DFT results

Compound	Symmetry	Method	Result
Hf₃Zr₃MnBi₂	P6̄2m	r²SCAN	5d orbital population per Hf atom (occupied states) 3.1; mean energy of the filled hafnium 5d states measured from the Fermi level -1.76 eV; 4d orbital population per Zr atom (occupied states) 3.2; mean energy of the filled zirconium 4d states measured from the Fermi level -1.72 eV; 3d orbital population per Mn atom (occupied states) 5.7; mean energy of the filled manganese 3d states measured from the Fermi level -2.54 eV
La2MgRh4Si3	P-4m2	r²SCAN	5d orbital population per La atom (occupied states) 2.2; mean energy of the filled lanthanum 5d states measured from the Fermi level -2.78 eV; 4f orbital population per La atom (occupied states) 0.2; mean energy of the filled lanthanum 4f states measured from the Fermi level -2.08 eV; 4d orbital population per Rh atom (occupied states) 8.4; mean energy of the filled rhodium 4d states measured from the Fermi level -2.94 eV